Simulation summary

r2SCAN run on Nb6Mo5Ir in Immm finished: interband ε2 (3 eV) = 22, interband ε2 (5 eV) = 19
r2SCAN run on Au₂AgIn in Pmmn finished: interband ε2 (3 eV) = 6.1, interband ε2 (5 eV) = 3.8
r2SCAN run on BaNiGe₃ in Cmcm finished: interband ε2 (3 eV) = 14, interband ε2 (5 eV) = 8.1
r2SCAN run on MgPdIn₄ in I4/mcm finished: interband ε2 (0.5 eV) = 122, interband ε2 (0.75 eV) = 61, interband ε2 (1 eV) = 46, interband ε2 (1.25 eV) = 35, interband ε2 (1.5 eV) = 35, interband ε2 (2 eV) = 28
r2SCAN+rVV10 run on La2GaAs in Cmcm finished: interband ε2 (0.5 eV) = 17, interband ε2 (0.75 eV) = 13, interband ε2 (1 eV) = 7.8, interband ε2 (1.25 eV) = 12, interband ε2 (1.5 eV) = 11, interband ε2 (2 eV) = 12
r2SCAN run on Ti₂ZnGe₃ in Amm2 finished: interband ε2 (0.5 eV) = 54, interband ε2 (0.75 eV) = 30, interband ε2 (1 eV) = 25, interband ε2 (1.25 eV) = 24, interband ε2 (1.5 eV) = 24, interband ε2 (2 eV) = 24
r2SCAN run on ZrIrCu₂ in I4/mmm finished: interband ε2 (3 eV) = 33, interband ε2 (5 eV) = 9.7
r2SCAN run on Ti3MoIr2 in P4/mmm finished: interband ε2 (3 eV) = 19, interband ε2 (5 eV) = 15
r2SCAN run on CsHg₂ in Imma finished: interband ε2 (0.5 eV) = 21, interband ε2 (0.75 eV) = 14, interband ε2 (1 eV) = 11, interband ε2 (1.25 eV) = 7.7, interband ε2 (1.5 eV) = 4.3, interband ε2 (2 eV) = 3.3
r2SCAN run on LaMn₄P₁₂ in Im-3 finished: interband ε2 (0.5 eV) = 52, interband ε2 (0.75 eV) = 23, interband ε2 (1 eV) = 8.8, interband ε2 (1.25 eV) = 7.7, interband ε2 (1.5 eV) = 8.1, interband ε2 (2 eV) = 11
r2SCAN run on Ti₂Nb₃Mo₂ in C2/m finished: interband ε2 (0.5 eV) = 149, interband ε2 (0.75 eV) = 79, interband ε2 (1 eV) = 52, interband ε2 (1.25 eV) = 38, interband ε2 (1.5 eV) = 28, interband ε2 (2 eV) = 24
r2SCAN run on RhPd₂Sb₄ in C2/m finished: interband ε2 (0.5 eV) = 52, interband ε2 (0.75 eV) = 53, interband ε2 (1 eV) = 42, interband ε2 (1.25 eV) = 34, interband ε2 (1.5 eV) = 29, interband ε2 (2 eV) = 21
r2SCAN+U run on MgMnO₄ in C222₁ finished: interband ε2 (0.5 eV) = 21, interband ε2 (0.75 eV) = 1.7, interband ε2 (1 eV) = 0.19, interband ε2 (1.25 eV) = 0.11, interband ε2 (1.5 eV) = 0.58, interband ε2 (2 eV) = 2.1
r2SCAN run on HfPdPt6 in P4/mmm finished: interband ε2 (3 eV) = 16, interband ε2 (5 eV) = 9.2
r2SCAN run on SrAu₂In in R-3m finished: interband ε2 (0.5 eV) = 37, interband ε2 (0.75 eV) = 26, interband ε2 (1 eV) = 11, interband ε2 (1.25 eV) = 8.6, interband ε2 (1.5 eV) = 9.6, interband ε2 (2 eV) = 6.1
r2SCAN run on Sr₂NiCuGa₂ in Ibam finished: interband ε2 (3 eV) = 6.3, interband ε2 (5 eV) = 3.5
r2SCAN run on LaScPt₂Sn₂ in P-3m1 finished: interband ε2 (0.5 eV) = 15, interband ε2 (0.75 eV) = 24, interband ε2 (1 eV) = 22, interband ε2 (1.25 eV) = 22, interband ε2 (1.5 eV) = 16, interband ε2 (2 eV) = 14
r2SCAN run on Mg₅AgGa₆ in Immm finished: interband ε2 (3 eV) = 12, interband ε2 (5 eV) = 2.3
r2SCAN run on ZrPdGa2 in Cmcm finished: interband ε2 (3 eV) = 14, interband ε2 (5 eV) = 13
r2SCAN run on YCo₂Ga₅ in Immm finished: interband ε2 (3 eV) = 15, interband ε2 (5 eV) = 11
r2SCAN run on Hf₄GaP in P4/mcc finished: interband ε2 (3 eV) = 14, interband ε2 (5 eV) = 9.4
r2SCAN run on Ba₃Mg₉Zn₂ in Immm finished: interband ε2 (3 eV) = 6.3, interband ε2 (5 eV) = 2.1
r2SCAN run on Nb₃VB₇ in Cmcm finished: interband ε2 (3 eV) = 13, interband ε2 (5 eV) = 9.9
r2SCAN run on TiRuAs in P-62m finished: interband ε2 (3 eV) = 19, interband ε2 (5 eV) = 8.8
r2SCAN run on LaYMg6 in P-6m2 finished: interband ε2 (0.5 eV) = 94, interband ε2 (0.75 eV) = 56, interband ε2 (1 eV) = 31, interband ε2 (1.25 eV) = 26, interband ε2 (1.5 eV) = 26, interband ε2 (2 eV) = 19
r2SCAN run on HfTaC in P3m1 finished: interband ε2 (3 eV) = 13, interband ε2 (5 eV) = 9.4
r2SCAN+rVV10 run on YMgBi2 in P4/nmm finished: interband ε2 (3 eV) = 20, interband ε2 (5 eV) = 7.4
r2SCAN run on Y₂Pd₅Pt₅ in Pmmm finished: interband ε2 (0.5 eV) = 71, interband ε2 (0.75 eV) = 39, interband ε2 (1 eV) = 42, interband ε2 (1.25 eV) = 38, interband ε2 (1.5 eV) = 33, interband ε2 (2 eV) = 19
r2SCAN run on Ti₄CuGa₅ in P4/m finished: interband ε2 (3 eV) = 14, interband ε2 (5 eV) = 17
r2SCAN run on La3RhAl3Ge2 in P-62m finished: interband ε2 (3 eV) = 20, interband ε2 (5 eV) = 7.8
r2SCAN run on TaMo₇ in Cmmm finished: interband ε2 (3 eV) = 22, interband ε2 (5 eV) = 19
r2SCAN run on Zr₃MoAl₈ in R3m finished: interband ε2 (0.5 eV) = 80, interband ε2 (0.75 eV) = 42, interband ε2 (1 eV) = 33, interband ε2 (1.25 eV) = 26, interband ε2 (1.5 eV) = 23, interband ε2 (2 eV) = 25